Simulation summary

Formula & Space group & Case & Method & Remark & Result \\
\hline
BiSc(BO3)2 & R-3 & Bi vacancy & r2SCAN with HSE06 band edges & - & number of unpaired spins in charge state +1 0.00; number of unpaired spins in charge state -2 1; number of unpaired spins in charge state -3 0.00 \\
tetragonal In$_2$MoO$_6$ & P4$_2$/mnm, tetragonal & niobium-on-molybdenum substitution (Nb$_\text{Mo}$) & r2SCAN with HSE06 band edges & - & number of unpaired spins in charge state +1 0.00; number of unpaired spins in charge state 0 1; number of unpaired spins in charge state -1 0.00 \\
monoclinic CaAcAgTe$_3$ & P2$_1$/m, monoclinic & zirconium-on-actinium substitution (Zr$_\text{Ac}$) & r2SCAN+rVV10 with HSE06 band edges & - & number of unpaired spins in charge state +1 0.00; number of unpaired spins in charge state 0 1 \\
beta-Si$_3$N$_4$ & - & gold interstitial (Au$_\text{i}$) & r2SCAN with HSE06 band edges & - & number of unpaired spins in charge state +1 0.00; number of unpaired spins in charge state 0 1; number of unpaired spins in charge state -1 0.00 \\
monoclinic BiSb$_3$O$_9$ & P2$_1$/m, monoclinic & tungsten-on-antimony substitution (W$_\text{Sb}$), Wyckoff position 2a (0, 0, 0) & r2SCAN with HSE06 band edges & further charges may be stable & number of unpaired spins in charge state +1 0.00; number of unpaired spins in charge state 0 1 \\
monoclinic LaTaO$_4$ & P2$_1$/c, monoclinic & magnesium-on-lanthanum substitution (Mg$_\text{La}$) & r2SCAN with HSE06 band edges & further charges may be stable & number of unpaired spins in charge state +2 1; number of unpaired spins in charge state -1 0.00 \\
orthorhombic Ba$_4$B$_2$ON$_4$ & Cmce, orthorhombic & oxygen monovacancy (V$_\text{O}$) & r2SCAN with HSE06 band edges & further charges may be stable & number of unpaired spins in charge state +2 0.00; number of unpaired spins in charge state +1 1; number of unpaired spins in charge state 0 0.00 \\
rhombohedral Li$_4$Ta$_3$NbO$_{12}$ & R3, rhombohedral & tantalum monovacancy (V$_\text{Ta}$), Wyckoff position 3a (0, 0, 0.39) & r2SCAN with HSE06 band edges & - & number of unpaired spins in charge state +3 2; number of unpaired spins in charge state +2 1; number of unpaired spins in charge state +1 0.00; number of unpaired spins in charge state 0 1; number of unpaired spins in charge state -5 0.00 \\
MgSiP2 & Pna21 & Mg on Si's site & r2SCAN with HSE06 band edges & further charges may be stable & number of unpaired spins in charge state -1 1; number of unpaired spins in charge state -2 0.00 \\
brannerite-type ZnV2O6 & C2/m & interstitial V & r2SCAN with HSE06 band edges & further charges may be stable & number of unpaired spins in charge state +5 0.00; number of unpaired spins in charge state +4 1; number of unpaired spins in charge state +2 3; number of unpaired spins in charge state +1 2 \\
orthorhombic TlCuThSe$_3$ & Cmcm, orthorhombic & chromium-on-copper substitution (Cr$_\text{Cu}$) & r2SCAN+rVV10 with HSE06 band edges & - & number of unpaired spins in charge state +2 3; number of unpaired spins in charge state +1 4; number of unpaired spins in charge state 0 5; number of unpaired spins in charge state -1 4 \\
rhombohedral CaSc$_2$TiO$_6$ & R3, rhombohedral & scandium on the calcium site (Sc$_\text{Ca}$) & r2SCAN with HSE06 band edges & further charges may be stable; Its formation energy is below zero at every Fermi level, so either the crystal takes up this defect in bulk, or a competing phase that would limit it isn't listed & number of unpaired spins in charge state +1 0.00; number of unpaired spins in charge state 0 1 \\
HgCd3Se4 & Pmn21 & Cd vacancy, site 4b at 0.25 0.67 0.0 & r2SCAN+rVV10 with HSE06 band edges & - & number of unpaired spins in charge state +2 0.00; number of unpaired spins in charge state 0 0.00; number of unpaired spins in charge state -1 1; number of unpaired spins in charge state -2 0.00 \\
monoclinic BaP$_3$ & C2/m, monoclinic & silicon-on-phosphorus substitution (Si$_\text{P}$), lattice site 4i, frac. coords [0.41, 0, 0.02] & r2SCAN+rVV10 with HSE06 band edges & - & number of unpaired spins in charge state +1 0.00; number of unpaired spins in charge state 0 1; number of unpaired spins in charge state -1 0.00 \\
monoclinic KSi$_2$P$_3$ & C2/c, monoclinic & silicon on the phosphorus site (Si$_\text{P}$), Wyck. 8f, x/a = 0.13, y/b = 0.19, z/c = 0.32 & r2SCAN with HSE06 band edges & - & number of unpaired spins in charge state +1 0.00; number of unpaired spins in charge state 0 1; number of unpaired spins in charge state -1 0.00 \\
Mg8B5N10I & Imma & Be on B's site, site 8h at 0 0.11 0.1 & r2SCAN with HSE06 band edges & further charges may be stable & number of unpaired spins in charge state 0 1; number of unpaired spins in charge state -1 0.00 \\